First-principles data

We ran DFT (LDA) on MgO4Y2 (#227) and found that its theoretical bandgap energy is 3.67 eV.
When CaYIr2 (P4/mmm) is calculated with PET-OMat-S (machine-learned potential), the frequency of the lowest Γ-point optical mode (negative values denote imaginary frequencies) is 93.80 cm-1.
We ran r2SCAN+U shifted to the HSE06 gap on TlNi2SbO6 (R3) and found that its long-wavelength refractive index is 2.20, its ion-clamped dielectric constant is 4.84, its n at 589 nm is 2.34, its birefringence in the long-wavelength limit is 0.064, its birefringence Δn at 589 nm is 0.082 and its energy at which direct absorption first reaches 1 per micrometre is 2.36 eV.
We ran DFT-r2SCAN on GaPd2Y (#194) and found that its nearest-neighbour Pd–Ga distance is 2.62 Å and its nearest-neighbour Y–Pd distance is 2.95 Å.
When CsF5PdZn (#74) is calculated with r2SCAN shifted to the HSE06 gap, the na(589 nm) is 1.61, the index of refraction for b-polarized light (589 nm) is 1.66 and the refractive index along the c axis at 589 nm is 1.66.
When the (11-1) surface of α-Bi2O3 (P21/c) (ending in O over Bi, Bi, O and BiO2, from the bulk band edges) is calculated with DFT-r2SCAN, the CBM depth below vacuum is 2.44 eV.
We ran r2SCAN+rVV10 on Ce3LiNa4Se8 (#166) and found that its degree of transport spin polarisation is 100 %.
When CuAl2AsS2 (I-4m2) is calculated with DFT-r2SCAN, the frequency of the lowest Γ-point optical mode (negative values denote imaginary frequencies) is 80.56 cm-1.
When F6FrNp (#2) is calculated with r2SCAN+U, the volume is 20.1 Å3/atom.
We ran DFT-r2SCAN on Ca3In4Rh4 (#217) and found that its occupation n_4d per Rh atom is 8.5, its Rh 4d-band center vs. EF (occupied states) is -2.25 eV, its occupation n_5s per In atom is 1.4, its In 5s-band center vs. EF (occupied states) is -5.71 eV, its occupation n_5p per In atom is 2.4 and its In 5p-band center vs. EF (occupied states) is -2.29 eV.
We ran r2SCAN+U on gamma-Fe2O6W and found that its average frequency weighted by the Fe partial VDOS is 240 cm-1, its average frequency weighted by the W partial VDOS is 181 cm-1 and its average frequency weighted by the O partial VDOS is 456 cm-1.
When NiAgAu (P4/nmm) is calculated with DFT-HSE06, the theoretical bandgap energy is 0.00 eV.
We ran r2SCAN+rVV10 on KZr2Se6 (Immm) and found that its Zr 4d PDOS at EF (states/eV/Zr atom) is 0.042 and its Se 4p PDOS at EF (states/eV/Se atom) is 0.086.
We ran DFT-r2SCAN on Al4LaO12Pr3 (#155) and found that its formation enthalpy is -3.57 eV/atom.
When O9P2VZn2 (#108) is calculated with r2SCAN+U, the modulus of rigidity (G) is 27.2 GPa, the modulus of elasticity is 73.2 GPa, the Poisson's ratio ν is 0.35, the calculated density is 3.58 g/cm³, the K is 77.8 GPa and the universal anisotropic index is 2.9.
We ran r2SCAN+U on CuWO4 (P21/c) and found that its formation enthalpy is -1.66 eV/atom. In experiments on CuWO4 (P-1), the formation enthalpy is -1105 kJ/mol, or -1.9088 eV/atom (298 K).